orthorhombic PbGe5Si2 (Pmm2, no. 25) by DFT (LDA) => volume of the conventional unit cell (Z = 1) 182.5 Å³